First-principles data

Sn2FeNbO6 in P4/mmm by PET-OMat-S (machine-learned potential) → conventional cell volume (10 atoms) 131.0 Å³, volume per atom 13.10 Å³
TaRuCo2 in P4/mmm by DFT (LDA) → unit cell volume (Z = 1) 48.85 Å³, volume per atom 12.21 Å³
LiPdPtAs in P4/nmm by DFT-r2SCAN → conventional cell volume 114.6 Å³, number of formula units Z 2
rocksalt LaN by DFT-PBEsol → volume of the conventional unit cell (8 atoms) 146.3 Å³
Re3Ni in P63/mmc by DFT-r2SCAN → cell volume 108.4 Å³, number of formula units Z 2, volume per atom 13.55 Å³
Tl3ClBr2 in P-6m2 by MACE-MPA-0 (machine-learned potential) → unit-cell volume (Z = 1) 225.8 Å³, volume per atom 37.64 Å³
Sc3Ir4Zn in R-3m by DFT-r2SCAN → conventional cell volume (hexagonal axes) 378.2 Å³, number of formula units Z 3, volume per atom 15.76 Å³
LiAc4HgGe2 in R-3m by DFT-PBEsol → volume of the conventional unit cell (hexagonal axes) 707.8 Å³, number of atoms in the cell 24